intermetallic Ca8LaPd6 [R-3, No. 148] was studied in DFT (r2SCAN), where its ε1 at 633 nm equals -5.9 and its imaginary dielectric function ε2(633 nm) equals 10.